[r²SCAN] Heusler Ru2FeSi: states at the Fermi level per eV per atom of its element (Ru 4d) = 0.80, states at the Fermi level per eV per atom of its element (Fe 3d) = 0.29, states at the Fermi level per eV per atom of its element (Si 3p) = 0.062
[r2SCAN with spin–orbit coupling] In7AlP8 in F-43m, electrons: Seebeck coefficient at 600 K (doping 1e+18 per cm³) = -305 μV/K, Seebeck coefficient at 600 K (doping 1e+19 per cm³) = -133 μV/K, Seebeck coefficient at 600 K (doping 1e+20 per cm³) = -69 μV/K
[r²SCAN] NaNiSbO4 in Imma: formation energy = -1.56 eV/atom
[r²SCAN] YbGa in Pm-3m: rms displacement along one axis at 298 K (Yb) = 0.105 Å, rms displacement along one axis at 298 K (Ga) = 0.114 Å
[r²SCAN] MgFe2B6 in Immm: field gradient Vzz (Mg) = 1.00 ×10²¹ V/m², field gradient's asymmetry (Mg) = 0.72, quadrupole coupling size (Mg) = 4.79 MHz, highest NQR line (Mg) = 1.33 MHz, field gradient Vzz (Fe) = -5.87 ×10²¹ V/m², field gradient's asymmetry (Fe) = 0.60
[r²SCAN] MnNi3Ga in C2/c: bulk modulus = 174 GPa
[MACE-MPA-0 (machine-learned potential)] PtCoAl in C2/m: shear modulus (Hill average) = 62.29 GPa, Young's modulus (Hill average) = 168.6 GPa, Poisson's ratio (Hill average) = 0.354, longitudinal speed of sound in a polycrystal = 4.861 km/s, transverse speed of sound in a polycrystal = 2.313 km/s, elastic Debye temperature = 326.4 K
[r²SCAN] Mg2CrN3 in Cmc21: Curie temperature = 119 K, mean field temperature = 250 K, Curie Weiss temperature = 250 K, magnon bandwidth = 235 meV, spin wave stiffness = 187 meV Å², exchange stiffness = 1.1 pJ/m
[r²SCAN] LaHfTiIr2 in I-4m2: unscreened plasma energy of free electrons = 3.42 eV, least unscreened plasma energy over polarisations = 2.92 eV, lowest plasmon = 12.64 eV, plasmonic quality −ε1/ε2 at 633 nm = 0.12, sunlight absorbed by an opaque piece = 46 %, daylight through a 10 nm film = 28 %
[r2SCAN+D3(BJ)] Sc3SiS2 in Immm, +0.5% biaxial strain parallel to (001): density of states within about 0.2 eV of the Fermi level = 0.288 states/eV per atom, energy relative to the unstrained cell = 0.595 meV/atom, mean in-plane stress, positive in tension = 1.017 GPa
[r²SCAN] MnPd6Au3 in Pbam: states at the Fermi level per eV per atom of its element (Mn 3d) = 0.075, states at the Fermi level per eV per atom of its element (Pd 4d) = 0.66, states at the Fermi level per eV per atom of its element (Au 5d) = 0.15
[r²SCAN] Fe3Co in P-1: nearest neighbours (Fe–Co) = 2.44 Å, nearest neighbours (Fe–Fe) = 2.44 Å
[r2SCAN+rVV10] Rb4P2S6 in P21/c: electron density of states mass = 3.1 m_e, effective density of conduction states at 300 K = 1.4e+20 per cm³, distance to the next conduction band = 0.08 eV, hole mass = 7.2 m_e, hole density of states mass = 7.0 m_e, effective density of valence states at 300 K = 4.7e+20 per cm³
[r²SCAN] Ge3Si4C3 in Cm, +1.5% biaxial strain parallel to (100): lattice constant a = 18.23 Å, lattice constant b = 3.401 Å, lattice constant c = 4.878 Å, density = 4.173 g/cm³, mean distance to the nearest neighbour = 2.021 Å, shortest distance from C to its first shell of neighbours = 1.898 Å
[r²SCAN] Y2RuAuC in P4/mmm: wavelength (dip in reflectance) = 540 nm, reflectance (dip in reflectance) = 44 %
[r²SCAN] SmAlGe in I41md: states at the Fermi level per eV per atom of its element (Sm 5d) = 0.088, states at the Fermi level per eV per atom of its element (Al 3p) = 0.026, states at the Fermi level per eV per atom of its element (Ge 4s) = 0.004, states at the Fermi level per eV per atom of its element (Ge 4p) = 0.021
[r²SCAN] Ca2ZrTiN4 in P2/m: mean Bader charge (Ca) = 1.42 e, mean Bader charge (Zr) = 2.31 e, mean Bader charge (Ti) = 2.06 e, mean Bader charge (N) = -1.80 e
[r²SCAN] Sc6HfZr5 in C2/m: plasma frequency = 3.56 eV, rms Fermi velocity = 2.72 ×10⁵ m/s, resistivity times mean free path = 11.4 ×10⁻¹⁶ Ω m², lowest plasma frequency = 2.88 eV, highest plasma frequency = 3.88 eV, resistivity times mean free path along best axis = 9.83 ×10⁻¹⁶ Ω m²
[r2SCAN+U] lithium iron(III) pyrophosphate in C2, (021) slab (remark: may be polar): surface energy = 1.02 J/m2
[HSE] KNa2Cl3 in P-3m1: calculated band gap = 6.43 eV
[r2SCAN+U] iron(III) vanadate in I-4: formation energy = -2.01 eV/atom; vs experiment: FeVO4 (P-1): formation enthalpy = -277.72 kcal/mol, or -2.0072 eV/atom (298 K)
[r2SCAN+rVV10] Cs8CoAu8I16Br7 in P1 (remark: the magnetic order is undecided): largest atomic moment = 2.27 μB, magnetisation = 0.02 T, lead of parallel spins over the best other order = 0.0 meV per magnetic atom
[HISS] Be2PN3 in Cmc21, +0.75% uniaxial deformation along [001]: calculated smallest direct gap = 7.240 eV
[r²SCAN] CaPbCdO2I2 in Cm: density = 6.115 g/cm³, mean distance to the nearest neighbour = 2.462 Å, lattice constant a = 12.42 Å, lattice constant b = 4.039 Å, lattice constant c = 8.259 Å, β of the conventional cell = 122.2 °
[r2SCAN with HSE06 band edges] Ag2Al2SeS3 in C2, interstitial H, in the growth that favours it most: formation energy with Fermi level at valence band top (charge +1) = 0.19 eV, formation energy with Fermi level at valence band top (charge 0) = 2.37 eV, formation energy with Fermi level at valence band top (charge -1) = 3.81 eV
[r2SCAN+D4] C18H10Te4 in P-1, at 3 GPa: volume = 11.2 Å³/atom
[HSE] alpha-P3N5 in C2/c, Se substituting for N (site 2 of 3), 1 in 20: substitution energy = 5.24 eV
[r²SCAN] CaNb6Ga in Cmcm: volume = 19.9 Å³/atom
[GGA-PBEsol] Sn2AsI in R-3m, lattice parameters set to Pb2AsI values (remark: without LO-TO splitting): highest zone-center phonon frequency = 125 cm-1
[r2SCAN+rVV10] BaP2 in Pc: elastic constant (C44) = 26.4 GPa, elastic constant (C55) = 31.6 GPa, elastic constant (C66) = 20.2 GPa, elastic constant (C15) = -10.8 GPa, elastic constant (C25) = -0.4 GPa, elastic constant (C35) = 1.3 GPa
[MACE-MPA-0 (machine-learned potential)] Y6C3Se2S in C2/m, at 4.5 GPa: lowest optical phonon at the zone centre (negative if imaginary) = 117.8 cm⁻¹
[HSE] AgWCl6 in P-1: calculated least direct gap = 0.86 eV